| Compound | Space group | Functional | Remark | Result |
|---|---|---|---|---|
| In4HfO8 | C2/m | LDA | - | volume of the unit cell 374.6 Å³; number of formula units Z 2 |
| K2Fe3O2F7 | C2, #5 | r2SCAN+U | - | unit cell volume (28 atoms) 372.1 Å³ |
| LuBiO2Se | P21/m, #11 | r2SCAN+D4 | - | conventional cell volume (Z = 2) 185.3 Å³ |
| Ga3AlN4 | Cm, #8 | PBE | - | unit-cell volume 183.6 Å³; number of formula units Z 2; volume per atom 11.48 Å³ |
| MgNi3O4 | Pm-3n | CHGNet 0.3.0 (machine-learned potential) | - | volume of the conventional unit cell 161.2 Å³; number of atoms in the cell 16 |
| Ca2PdInO6 | P21/c, #14 | r2SCAN | - | volume of the unit cell 243.6 Å³; number of formula units Z 2 |
| Co8Ni4P5 | I4/m, #87 | PBE | - | conventional cell volume (Z = 2) 366.2 Å³; volume per atom 10.77 Å³ |
| Zr2V2Cu3AgGa8 | Fmm2 | HSE06 | doubtful: the cells may be in different spin or electronic states, so their differences needn't come from the stated change | cell volume V (Z = 4) 1002 Å³; volume per atom 15.66 Å³ |
| HfSnSi2O8 | I-4m2, #119 | r2SCAN | - | cell volume V (24 atoms) 256.8 Å³; volume per atom 10.70 Å³ |
| La29As24Te4Se3 | C2/m, #12 | r2SCAN+rVV10 | - | volume of the unit cell (Z = 2) 3686 Å³; volume per atom 30.72 Å³ |
| InGa2PSb2 | P3m1 | r2SCAN+SOC | - | unit cell volume 167.5 Å³; number of atoms in the cell 6 |
| CaCdSi | F-43m, #216 | HSE12s | - | conventional cell volume (Z = 4) 300.8 Å³ |
| InCuO | Cmme, #67 | PBEsol | - | volume of the unit cell 204.2 Å³; number of formula units Z 4 |
| Mg15V2O18 | P-31m, #162 | HSE06 | - | unit cell volume 332.2 Å³; number of formula units Z 1; volume per atom 9.490 Å³ |
| KNaSn2I6 | R3 | r2SCAN | - | cell volume V (hexagonal axes, 30 atoms) 1300 Å³ |
| IrPtSi2 | Pmn21, #31 | PET-OMat-S (machine-learned potential) | - | unit-cell volume (Z = 2) 119.1 Å³; volume per atom 14.89 Å³ |
| Fe7Co3 | P3m1, #156 | MEAM (force field) | - | unit-cell volume 115.5 Å³; number of formula units Z 1 |
| Ta2Zr3 | Fmmm, #69 | MACE-MPA-0 (machine-learned potential) | - | unit cell volume 421.1 Å³; number of formula units Z 4 |
| GeBiSbS4 | I-4m2, #119 | PET-OMat-S (machine-learned potential) | - | volume of the conventional unit cell 339.3 Å³; number of formula units Z 2 |
| Mg2Hf5O12 | P-1, #2 | r2SCAN | - | conventional cell volume (19 atoms) 219.3 Å³ |
| PdAuSn | I4mm, #107 | r2SCAN | - | unit-cell volume 109.6 Å³; number of formula units Z 2 |
| BaTeBr | Immm, #71 | PET-OMAD-S (machine-learned potential) | - | unit cell volume (Z = 4) 441.7 Å³ |
| Nb5W4Co | P4/mmm, #123 | SevenNet-l3i5 (machine-learned potential) | not the ground state | unit cell volume 167.0 Å³; number of atoms in the cell 10 |
| Ca2Rh3Ge | R-3m, #166 | r2SCAN | - | unit-cell volume (hexagonal axes, 18 atoms) 316.4 Å³ |